Computed values

At the r²SCAN0 level, AlB2-type thorium disilicide shows a volume of the conventional unit cell of 60.75 Å³, a number of formula units Z of 1 and a volume per atom of 20.25 Å³.